Simulation summary

With r²SCAN+rVV10, we obtain for h-Al2Ti a unit-cell volume of 187.7 Å³, a number of atoms in the cell of 12 and a volume per atom of 15.64 Å³.

With r2SCAN, we obtain for Mg2Na2Si2O7 (P-31m) a conventional cell volume (Z = 1) of 138.3 Å³.

Calculations on PbRbSbBr6 (P312) with vdW-DF3-opt1 yield a unit cell volume of 342.9 Å³, a number of formula units Z of 1 and a volume per atom of 38.10 Å³.

Calculations on Ni3Bi2Sb (Cmcm) with r2SCAN yield a unit cell volume of 445.2 Å³ and a number of formula units Z of 4.